Computed values

| Crystal | Symmetry | Functional | Remark | Result |
|---|---|---|---|---|
| orthorhombic SiCO4 | C222_1, #20 | DFT-r2SCAN | - | unit cell volume 242.0 Å³; number of atoms in the cell 24 |
| rhombohedral In3GaAl3P7 | R3m, #160 | DFT-r2SCAN | - | unit cell volume (hexagonal axes) 951.7 Å³; number of formula units Z 3 |
| orthorhombic CsPbSnF5 | Fmmm, #69 | DFT-PBE | - | cell volume V (Z = 8) 1413 Å³ |
| orthorhombic TiIrSi | Pnma, #62 | PET-OMAD-S (machine-learned potential) | - | unit cell volume (12 atoms) 171.3 Å³ |
| orthorhombic Ba3SrZnAu | Pmm2, #25 | DFT-r2SCAN | - | volume of the conventional unit cell (6 atoms) 251.3 Å³ |
| γ-magnesium orthogermanate | - | AM05 | - | unit-cell volume (56 atoms) 565.3 Å³ |
| tetragonal Pd5CuSb | P4/mmm, #123 | DFT-r2SCAN | - | conventional cell volume 113.9 Å³; number of formula units Z 1 |
| cubic LuBe13 | Fm-3c, #226 | DFT-r2SCAN | - | volume of the unit cell (112 atoms) 1030 Å³ |
| rhombohedral ScCu2Ga4 | R-3m, #166 | SevenNet-0 (machine-learned potential) | doubtful: it relaxed to a cell whose proportions differ from the given one's by over 8% | unit cell volume (hexagonal axes, 21 atoms) 341.4 Å³ |
| hexagonal iron monoboride | P-6m2, #187 | DFT-PBEsol | - | unit-cell volume 15.89 Å³; number of atoms in the cell 2 |
| cubic TiIrGe | F-43m, #216 | DFT (LDA) | - | cell volume V (Z = 4) 200.3 Å³; volume per atom 16.69 Å³ |
| orthorhombic SnSi11 | C222, #21 | DFT-r2SCAN | - | unit cell volume 391.3 Å³; number of atoms in the cell 24; volume per atom 16.30 Å³ |
| orthorhombic MoRu2IrO8 | Pmmm, #47 | DFT-PBE | - | cell volume V 131.3 Å³; number of formula units Z 1 |
| rhombohedral Nb2Fe4Co7 | R-3m, #166 | DFT-PBE | - | cell volume (hexagonal axes, 39 atoms) 477.0 Å³; volume per atom 12.23 Å³ |
| trigonal W2Si | P-31m, #162 | PET-OMat-S (machine-learned potential) | - | cell volume (9 atoms) 162.4 Å³ |
| monoclinic aluminium niobate | P2/c, #13 | MACE-MPA-0+D3(BJ) (machine-learned potential) | - | unit cell volume (12 atoms) 123.3 Å³ |
| cubic Cs2KMnF6 | - | LAK | - | cell volume 732.0 Å³; number of formula units Z 4 |
| orthorhombic V3Mo | Cmcm, #63 | MACE-MPA-0 (machine-learned potential) | - | conventional cell volume (Z = 4) 223.3 Å³ |
| rock-salt SnTe | Fm-3m | DFT-PBE | - | unit cell volume 263.3 Å³; number of formula units Z 4 |
| tetragonal Hf4C3N | P4/mmm, #123 | DFT-r2SCAN | - | volume of the unit cell 98.21 Å³; number of atoms in the cell 8 |
| Fe3(SO4)4·2H2O | P21/c | r2SCAN+U | - | unit cell volume 621.8 Å³; number of atoms in the cell 58; volume per atom 10.72 Å³ |
| hexagonal CaCuSb | P6_3/mmc, #194 | DFT-PBEsol | - | cell volume V (Z = 2) 135.2 Å³ |
| orthorhombic LaIn5 | Immm, #71 | DFT-r2SCAN | - | unit cell volume 320.8 Å³; number of formula units Z 2 |
| orthorhombic NbMo2Rh | Ama2, #40 | PET-OMAD-S (machine-learned potential) | - | unit cell volume (Z = 4) 248.1 Å³ |
| cubic K2LiSbI6 | Fm-3m, #225 | DFT-PBEsol | - | unit cell volume 1602 Å³; number of formula units Z 4; volume per atom 40.06 Å³ |
| beta-gallium(III) oxide | - | DFT-PBEsol | - | unit cell volume 211.2 Å³; number of atoms in the cell 20 |
| monoclinic Cd3Cr2Si4O14 | C2, #5 | PBE+U | - | cell volume V (46 atoms) 548.3 Å³ |
| Li2WO4-IV | C2/c | DFT-r2SCAN | - | unit-cell volume (Z = 4) 287.8 Å³ |
| α-NaFeO2-type potassium bismuth sulfide | - | MACE-MPA-0 (machine-learned potential) | - | unit-cell volume (hexagonal axes) 335.4 Å³; number of atoms in the cell 12; volume per atom 27.95 Å³ |
| orthorhombic Cd4SSe3 | Pmm2, #25 | optB88-vdW | - | unit cell volume 192.0 Å³; number of formula units Z 1; volume per atom 24.01 Å³ |
| hexagonal close-packed ruthenium metal | - | revPBE | - | volume of the unit cell (2 atoms) 27.82 Å³; volume per atom 13.91 Å³ |
| WNb5C6 | P-6m2 | DFT-PBEsol | - | unit-cell volume 133.7 Å³; number of atoms in the cell 12 |